LaCoAl4 (space group Pmma), temperature: 300, doping: 20
functional: scattering in proportion to the density of states in r2SCAN with spin-orbit coupling
Seebeck coefficient with 10²⁰ electrons per cm³ at 300 K, with scattering in proportion to the density of states: 31 μV/K
Seebeck coefficient with 10²⁰ holes per cm³ at 300 K, with scattering in proportion to the density of states: 32 μV/K